{"formula": "trigonal tantalum vanadium gallium carbide TaV3Ga2C2", "sg": "#156", "xc": "r2SCAN+SOC", "unit cell volume (Z = 1) [Å³]": 99.42, "volume per atom [Å³]": 12.43}
{"formula": "cubic MgPd6Pb intermetallic", "sg": "#225", "xc": "r2SCAN", "unit cell volume (32 atoms) [Å³]": 514.2}